Calculated properties

formula & symmetry & functional & remark & result \\
\hline
As$_{2}$S$_{3}$ & C2/m & r2SCAN + spin-orbit coupling & The undoped crystal's own electrons and holes change the coefficient by 10 μV/K or more up to 10¹⁹ per cm³ at 900 K, and the second set's often at heavier doping and lower temperature too. Those values hang on the gap, and on giving electrons and holes the same relaxation time. r2SCAN usually makes a gap too narrow & undoped carriers of each sign (600 K) 1.6e+16 per cm³; undoped carriers of each sign (900 K) 7.4e+17 per cm³ \\
CuIn3Sb2Te2 & P-4m2 & r2SCAN + spin-orbit coupling & The undoped crystal's own electrons and holes change the coefficient by 10 μV/K or more up to 10¹⁹ per cm³ at 300 K, up to 10¹⁹ at 600 K and up to 10²⁰ at 900 K, and the second set's often at heavier doping and lower temperature too. Those values, of which some even have their sign reversed, hang on the gap, and on giving electrons and holes the same relaxation time. r2SCAN usually makes a gap too narrow & undoped carriers of each sign (300 K) 4.1e+17 per cm³; undoped carriers of each sign (600 K) 2.3e+18 per cm³; undoped carriers of each sign (900 K) 8e+18 per cm³ \\
K$_{3}$AuGe$_{4}$ & Pmmn & HSE06 + spin-orbit coupling & - & undoped carriers of each sign (600 K) 2.2e+15 per cm³; undoped carriers of each sign (900 K) 1.6e+17 per cm³ \\
CaAuP & P63/mmc & r2SCAN + spin-orbit coupling & The undoped crystal's own electrons and holes change the coefficient by 10 μV/K or more up to 10²⁰ per cm³ at 300 K, up to 10²⁰ at 600 K and up to 10²⁰ at 900 K, and the second set's often at heavier doping and lower temperature too. Those values, of which some even have their sign reversed, hang on the overlap, and on giving electrons and holes the same relaxation time. r2SCAN can close a real gap & undoped carriers of each sign (300 K) 5.3e+19 per cm³; undoped carriers of each sign (600 K) 9.9e+19 per cm³; undoped carriers of each sign (900 K) 1.6e+20 per cm³ \\
Cs$_{2}$PdC$_{2}$ & P$\bar{3}$m1 & r2SCAN + spin-orbit coupling & - & undoped carriers of each sign (900 K) 5.2e+15 per cm³ \\
Ba6BiP3 & P21/m & HSE06 + spin-orbit coupling & - & undoped carriers of each sign (600 K) 4e+16 per cm³; undoped carriers of each sign (900 K) 1.2e+18 per cm³ \\
AgCdInS$_{3}$ & Cm & HSE06 + spin-orbit coupling & - & undoped carriers of each sign (900 K) 2e+16 per cm³ \\
BaGe$_{7}$P$_{12}$ & R$\bar{3}$ & HSE06 + spin-orbit coupling & - & undoped carriers of each sign (900 K) 1.4e+16 per cm³ \\
Sr$_{3}$Sc$_{2}$Bi$_{4}$ & C2/m & HSE06 + spin-orbit coupling & - & undoped carriers of each sign (300 K) 5.3e+15 per cm³; undoped carriers of each sign (600 K) 2.1e+18 per cm³; undoped carriers of each sign (900 K) 1.9e+19 per cm³ \\
RuSi$_{2}$ & Cmce & r2SCAN + spin-orbit coupling & The undoped crystal's own electrons and holes change the coefficient by 10 μV/K or more up to 10¹⁸ per cm³ at 900 K, and the second set's often at heavier doping and lower temperature too. Those values hang on the gap, and on giving electrons and holes the same relaxation time. HSE06 gives these bands a gap of 1.13 eV & undoped carriers of each sign (600 K) 2.4e+16 per cm³; undoped carriers of each sign (900 K) 7.9e+17 per cm³ \\
Ag2HgSnTe2S2 & Fmm2 & HSE06 + spin-orbit coupling & - & undoped carriers of each sign (300 K) 1.3e+16 per cm³; undoped carriers of each sign (600 K) 8.6e+17 per cm³; undoped carriers of each sign (900 K) 4.7e+18 per cm³ \\
HgCd$_{2}$O$_{3}$ & R$\bar{3}$m & r2SCAN + spin-orbit coupling & The undoped crystal's own electrons and holes change the coefficient by 10 μV/K or more up to 10¹⁹ per cm³ at 600 K and up to 10²⁰ at 900 K, and the second set's often at heavier doping and lower temperature too. Those values, of which some even have their sign reversed, hang on the gap, and on giving electrons and holes the same relaxation time. r2SCAN usually makes a gap too narrow. HSE06 gives these bands a gap of 1.35 eV & undoped carriers of each sign (300 K) 3.8e+15 per cm³; undoped carriers of each sign (600 K) 9.5e+17 per cm³; undoped carriers of each sign (900 K) 7.4e+18 per cm³ \\
Ag$_{2}$GeTe$_{2}$Se & Cmc2$_{1}$ & HSE06 + spin-orbit coupling & - & undoped carriers of each sign (300 K) 2.8e+14 per cm³; undoped carriers of each sign (600 K) 1.5e+17 per cm³; undoped carriers of each sign (900 K) 2e+18 per cm³ \\
CdZnTe2 & Cm & r2SCAN + spin-orbit coupling & - & undoped carriers of each sign (600 K) 9.1e+13 per cm³; undoped carriers of each sign (900 K) 9.3e+15 per cm³ \\
MoAl$_{3}$ & C2/m & HSE06 + spin-orbit coupling & - & undoped carriers of each sign (300 K) 1.7e+18 per cm³; undoped carriers of each sign (600 K) 1.5e+19 per cm³; undoped carriers of each sign (900 K) 4.3e+19 per cm³ \\
CaZnPb & P6$_{3}$mc & HSE06 + spin-orbit coupling & - & undoped carriers of each sign (300 K) 3.4e+20 per cm³; undoped carriers of each sign (600 K) 3.6e+20 per cm³; undoped carriers of each sign (900 K) 3.9e+20 per cm³ \\